First-principles data

- BaTeSe (No. 44), point defect V_Se^× (next to 2 Te), pure-element reservoirs, 36-atom supercell: PBEsol (remark: doubtful: it relaxed to a cell whose proportions differ from the given one's by over 8%) energy of formation 1.35 eV
- Y2Cr2C3 (No. 12), point defect V_Y^×, Y-rich growth conditions: r2SCAN energy of formation 3.82 eV
- W2Mo2GeSi7 (P4mm), neutral Mo vacancy (next to 10 Si), 48-atom cell, from the pure elements: SOGGA (remark: doubtful: it includes the strain energy of another functional's geometry) energy of formation 4.37 eV
- WMoS4 (No. 35), point defect V_W^×, W-rich growth conditions: r2SCAN+rVV10 energy of formation 7.13 eV
- BaSr2Zn (No. 99), point defect Ba_Sr^× (12-fold site), pure-element reservoirs, 32-atom supercell: PBEsol energy of formation 0.06 eV
- Ni2InBi (No. 187), point defect V_Bi^× (site 1 of 2), pure-element reservoirs, 36-atom supercell: HSE06 (remark: doubtful: it includes the strain energy of another functional's geometry) energy of formation 2.38 eV
- KAg2SbSe4 (No. 121), point defect V_K^×, pure-element reservoirs, 32-atom supercell: r2SCAN energy of formation 3.40 eV
- Ni8CuSn2Sb (Cm), neutral Cu vacancy, 48-atom cell, from the pure elements: MACE-MPA-0 (machine-learned potential) energy of formation 0.44 eV
- Ni2Se3S, point defect Se_Ni^× (next to 2 S and 4 Se) in a sheet, pure-element reservoirs, 36-atom supercell: HSE06 (remark: doubtful: it includes the strain energy of another functional's geometry) energy of formation 2.17 eV
- VO2 (No. 62), point defect Vac_O^×, 4c site (0.45, 0.25, 0.58), under O-rich conditions: r2SCAN+U energy of formation 4.79 eV
- Ba2SnBiO6 (No. 225), point defect Sn_Bi^×, pure-element reservoirs, 40-atom supercell: PET-MAD-S 1.6 (machine-learned potential) energy of formation -2.51 eV
- NbPtSi (Pnma), neutral Pt vacancy, Pt-rich: r2SCAN energy of formation 1.99 eV